Within r2SCAN meta-GGA, amorphous 92ZrO2–8HfO2 (mol%) (remark: a learned potential made the glass) is found to have a static dielectric constant of 24.8. amorphous 37.9Al2O3–55.2HfO2–6.9SrO (mol%) was studied in r2SCAN meta-GGA (remark: a learned potential made the glass), where its static dielectric constant equals 13.101. amorphous Si65N35 at 2.403 g/cm³ was studied in r2SCAN meta-GGA (remark: a learned potential made the glass), where its static dielectric constant equals 12.304. Within r2SCAN meta-GGA, amorphous 82.8SiO2–7.5K2O–9.7MgO (mol%) (remark: a learned potential made the glass) is found to have a static dielectric constant of 5.07.